Simulation summary

Hg3BeS4 [I-42m] | r2SCAN meta-GGA | mean static relative permittivity εs: 19.6 | mean energy ⟨ħω⟩ of the polar phonon modes: 23 meV | mean energy of the phonon modes ⟨Eph⟩: 25 meV